Computed values

- YCuGa2 in R-3m: r2SCAN meta-GGA cell volume (hexagonal axes, 12 atoms) 223.8 Å³
- Cs5I4Br in I4/m: r2SCAN+rVV10 cell volume 1092 Å³, number of formula units Z 2
- LaGaO3 in I4/mcm: MACE-MPA-0 (machine-learned potential) cell volume 241.7 Å³, number of atoms in the cell 20, volume per atom 12.09 Å³
- NaMg15Zn16HTe31 in Cm: HSEsol cell volume 3885 Å³, number of atoms in the cell 128
- InGa2B2Bi5 in R3m: BEEF-vdW cell volume (hexagonal axes) 914.1 Å³, number of atoms in the cell 30
- DyNi2As2 in I4/mmm: DFT (PBEsol) cell volume 154.6 Å³, number of formula units Z 2
- Cr5Ag7O12 in C2: PBE+U cell volume (Z = 2) 577.4 Å³, volume per atom 12.03 Å³
- VCo2Zn in P4/mmm: DFT-LDA cell volume 44.15 Å³, number of atoms in the cell 4, volume per atom 11.04 Å³
- Y6InAgZn4 in I4/mmm: vdW-DF2 cell volume (24 atoms) 605.1 Å³, volume per atom 25.21 Å³
- BaLaMn2S5 in P4/mmm: MACE-MPA-0 (machine-learned potential) cell volume 207.9 Å³, number of formula units Z 1
- Cs2Hg2MnS4 in I-4: DFT (PBE) cell volume 676.4 Å³, number of formula units Z 2
- Zn2Al2Se5 in P-3m1: HSE06+D3 cell volume 201.3 Å³, number of atoms in the cell 9
- ZrMnPt2 in I-4m2: PET-OMat-S (machine-learned potential) cell volume (8 atoms) 131.2 Å³
- Ta3TiC2Pb2 in P3m1: rMS-RPBEl cell volume 128.9 Å³, number of formula units Z 1
- GaAl3Sb4 in Pmm2: DFT (PBEsol) cell volume 232.2 Å³, number of formula units Z 1
- Sc4CPb2 in I4/mmm: HSE06 hybrid DFT cell volume 301.2 Å³, number of atoms in the cell 14, volume per atom 21.51 Å³